First-principles data

compound, space group, functional, E_form [eV/atom]
Cd2SnGeAs4, "I-4, no. 82", r²SCAN+rVV10, -0.15